First-principles data

## Rb2LaSmO4 [P2/m]
DFT (r2SCAN) results
ΔEf: -2.84 eV/atom

## interface of Ge with Al₀.₆₈₇₅Ga₀.₃₁₂₅As, coherently strained to (110)-oriented Ge
HSE06+SOC results
remark: this method failed a lab check: barrier for electrons
conduction band offset Ec(second layer) − Ec(first layer): 0.189 eV